Simulation summary

C30H39N3O7 (P1) | r2SCAN+rVV10 | electron effective mass along a 5.2 m0 | conduction-band effective mass at 17° to the b direction 33 m0